Computed values

We ran GGA-PBEsol on Mn4Co5 [I4/mmm] and found that its net magnetization is 1.89 μ_B/atom. We ran r²SCAN+U on Cs2NpO2(SO4)2 [P21/c] and found that its net magnetization is 0.07 μ_B/atom. When Fe4RhAu [F-43m] is calculated with r2SCAN meta-GGA, the net magnetization is 2.01 μ_B/atom. When HfNbMnFe [P4mm] is calculated with r2SCAN meta-GGA, the net magnetization is 0.00 μ_B/atom. When BaRu2SnO6 [P4/mmm] is calculated with HSE06 hybrid DFT, the net magnetization is 0.40 μ_B/atom. We ran r2SCAN meta-GGA on PtGa2GeS4 [P1] and found that its net magnetization is 0.00 μ_B/atom. We ran r2SCAN meta-GGA on RbSc4Zr2B10O2 [P-6m2] and found that its net magnetization is 0.00 μ_B/atom. We ran r²SCAN+rVV10 on Nb3Se4S2 [P3m1] and found that its net magnetization is 0.28 μ_B/atom. When RbLiUTe3 [P21/m] is calculated with r²SCAN+rVV10, the net magnetization is 0.00 μ_B/atom. We ran r²SCAN+U on BaGd2NiO5 [Immm] and found that its net magnetization is 0.00 μ_B/atom. When MnAuNi [I4mm] is calculated with GGA-PBEsol (remark: not the ground state), the net magnetization is 1.30 μ_B/atom. We ran HSE06 hybrid DFT on monoclinic Y2MoO6 and found that its net magnetization is 0.00 μ_B/atom. We ran r2SCAN meta-GGA on Cs2NaAmF6 [Fm-3m] and found that its net magnetization is 0.60 μ_B/atom. When CaAl5P3 [P21/m] is calculated with r2SCAN meta-GGA, the net magnetization is 0.00 μ_B/atom. We ran HSE06 hybrid DFT on a thin film exposing the (110) face of Mn2Fe3Co2 (~11 Å thick, indexed on the ordered crystal's axes) and found that its net magnetization is 2.61 μ_B/atom. We ran HSE06 hybrid DFT on Sr3La4O9 [Cc] and found that its net magnetization is 0.00 μ_B/atom.